Task: estimate the r2SCAN result for ruthenium-99 Mössbauer spectra of Sc6RuRh [I4/mmm, tetragonal].
Answer: Ru isomer shift δ (vs. Ru metal) -0.06 mm/s, Ru Mössbauer quadrupole coupling constant e²qQ 0.03 mm/s, V_zz(Ru) 0.34 ×10²¹ V/m² and asymmetry parameter η of the Ru EFG tensor 0.00

Q: What does r2SCAN give for Mo3IrPtAl3 [P3, trigonal]?
A: The cell parameter a is 6.963 Å, the c-axis length is 8.628 Å, the density is 10.40 g/cm3, the avg. NN distance r_NN is 2.513 Å and the average distance between Mo and its 12 nearest neighbours is 2.825 Å.

Task: estimate the r2SCAN result for SrLaAu2 [Amm2, orthorhombic].
Answer: rigidity modulus 19.0 GPa, E 51.1 GPa, Poisson ratio 0.35, density 9.09 g/cm3, modulus of hydrostatic compression 55.1 GPa and A_U 0.24

Q: What does r2SCAN give for Zr2Cr2Ge2C [C2/m]?
A: The site-averaged Cr spin moment (incl. induced contributions) is 2.01 μ_B.

Task: estimate the r2SCAN result for PtAgO2 [P2/m].
Answer: θ_D from elastic constants 264.8 K

Task: estimate the r2SCAN result for CoAuS2 [P63/mmc, hexagonal].
Answer: max. phonon frequency 437 cm⁻¹, arithmetic mean of the phonon frequencies 256 cm⁻¹, Debye temperature from the mean phonon frequency 491 K, maximum phonon gap 0 cm⁻¹, ZPVE 47.6 meV atom⁻¹ and specific heat c_v at 298 K 0.268 J g⁻¹ K⁻¹

Q: What does r2SCAN give for Ca3MgAl8 [R3m, rhombohedral]?
A: The elastic modulus c11 is 112 GPa, the elastic modulus c12 is 37.8 GPa, the elastic modulus c13 is 35.6 GPa, the elastic modulus c33 is 117 GPa, the elastic modulus c44 is 35.3 GPa and the elastic modulus c14 is 2.9 GPa.

Task: estimate the PBEsol result for MgGaAlSe2Te2 [C2, monoclinic].
Answer: average ε_∞ 7.425 and isotropically averaged refractive index n(λ → ∞) 2.725

When PbSeO3 (P21/m) is measured, the density is 7 g/cm³ (monoclinic, 298 K) and the formation enthalpy is -537.6 kJ/mol (monoclinic, 298 K).
Task: estimate the r²SCAN+rVV10 result for molybdomenite (lead selenite).
Answer: energy above the convex hull 0.0 meV atom⁻¹, cohesive energy E_c 4.03 eV/atom, density 7.14 g/cm3 and formation energy with SOC -1.092 eV/atom

Task: estimate the HSE06 result for Pb2AlNbO6 [Pmm2, orthorhombic].
Answer: V/N 12.3 Å³/atom

Task: estimate the r2SCAN result for Pb2CuNb3O10 [I41/amd, tetragonal].
Answer: magnetic moment 0.00 Bohr magnetons per atom

Task: estimate the HSE06 result for Cs3BaCa2Cl9 [P-3m1].
Answer: calculated minimum direct energy gap 6.55 eV and calculated band-gap energy (incl. SOC) 6.44 eV

Task: estimate the HSE06 result for a P–vacancy defect pair (P_C–V_Si) in 4H-silicon carbide (remark: P_C–v_Si(0) can rearrange into a lower defect; P_C–v_Si can rearrange into a lower defect; v_Si can rearrange into a lower defect).
Answer: association energy (energy released on pairing) for (P_C–V_Si) (q = 0) formed from P_C (q = +1) + V_Si (q = -1) 2.66 eV

Task: estimate the PBEsol result for Pd2B [Pnnm].
Answer: wavenumber of the lowest-lying optical phonon at the Brillouin zone centre (negative if imaginary) 100.8 cm⁻¹

Q: What does r2SCAN give for K2NaCuF6 [Fm-3m]?
A: The root-mean-square displacement of K along one axis at 298 K is 0.130 Å, the root-mean-square displacement of Na along one axis at 298 K is 0.095 Å, the root-mean-square displacement of Cu along one axis at 298 K is 0.079 Å and the root-mean-square displacement of F along one axis at 298 K is 0.149 Å.

Task: estimate the r²SCAN+rVV10 result for C18H17BrO4 [P-1, triclinic].
Answer: energy above the convex hull 244 meV atom⁻¹, cohesive energy E_c 4.95 eV/atom and density 1.65 g/cm3

Task: estimate the r²SCAN shifted to the HSE06 gap result for Rb2NbOF5 [I4mm, tetragonal].
Answer: photon energy hν at the 1 per micron onset of direct absorption 6.67 eV, calculated E_onset − E_g 0.20 eV, photon energy hν at the 10 per micron onset of direct absorption 7.61 eV, optical absorption coefficient for vertical transitions at a wavelength of 589 nm 0.00 per μm and ideal solar cell efficiency for a 0.5 μm thick absorber with direct absorption only 0.0 %

Q: What does PET-OMAD-S (machine-learned potential) give for In4PSb3 [R3m] (-1.5% biaxial strain in the (0001) plane)?
A: The wavenumber of the lowest-lying optical phonon at the Brillouin zone centre (negative if imaginary) is 27.43 cm⁻¹.

Q: What does r2SCAN give for ScNi2Sb2 [P4/nmm]?
A: The C_abs/V of a small sphere in water (400–700 nm) is 17 μm²/μm³ and the C_abs/V of a small sphere in water (700–1350 nm) is 5.1 μm²/μm³.

Q: What does LDA give for NbW5V2 [I4/mmm, tetragonal]?
A: The electronic DOS in a window of about ±0.2 eV centered on the Fermi energy is 0.501 states/eV per atom.

Task: estimate the r²SCAN+rVV10 result for Ru substituting for Au in purple plague (AuAl2) [Fm-3m] (1 in 8) (remark: doubtful: it includes the strain energy of another functional's geometry).
Answer: substitution energy E_sub 0.38 eV

Task: estimate the r2SCAN result for pyrochlore La2Ir2O7.
Answer: calculated band-gap energy (incl. SOC) 0.00 eV

Task: estimate the r2SCAN result for Cu3Au8Zn2 [Cmmm].
Answer: V/N 17.2 Å³/atom

Q: What does RPA@r²SCAN give for Ba2SrCaO8 [Immm]?
A: The ΔH_f is -2.08 eV/atom.